Computed values

We ran r²SCAN+rVV10 on tetragonal Mg3As2 (trimagnesium diarsenide) (space group #142) and found that its magnetic moment is 0.00 μB per formula unit.
We ran PBE on cubic CsCr2Cl6 (space group #227) and found that its total spin moment is 7.00 μB per formula unit.
We ran r2SCAN on Hf3B2N2 (space group R-3m) and found that its total magnetic moment is 0.00 μB/formula unit.
When triclinic Ba4NI3Cl2 (space group #1) is calculated with r²SCAN+rVV10, the total magnetic moment is 0.00 μB per formula unit.
When triclinic MnSnSe4 (space group #2) is calculated with rVV10 (remark: doubtful: it relaxed to a cell whose proportions differ from the given one's by over 8%; another spin order may be lower), the net magnetic moment is 2.74 μB/formula unit.
We ran rev-vdW-DF2 on SnH4 (space group I4/mmm) and found that its total magnetic moment is 0.00 μB/formula unit.
When Cr2PdNi3P3 (space group Amm2) is calculated with HSE06 (remark: another spin order may be lower), the total spin moment is 5.39 μB per formula unit.
When orthorhombic Ni3Cd (space group #25) is calculated with r2SCAN (remark: another spin order may be lower), the total spin moment is 1.51 μB per formula unit.
We ran PBEsol on cubic Mn2RuGe (space group #216) (remark: doubtful; other calculations of this phase find no net moment) and found that its total spin moment per formula unit is 2.02 μB.
We ran r2SCAN on tetragonal Gd2FeCoSi2 (space group #115) and found that its total magnetic moment is 14.25 μB/formula unit.
We ran r2SCAN on CuMg2Mn3O8 (space group C2/m) and found that its magnetic moment per formula unit is 0.00 μB.
We ran r²SCAN+rVV10 on monoclinic Ge4Te3S (space group #13) and found that its total spin moment is 0.00 μB per formula unit.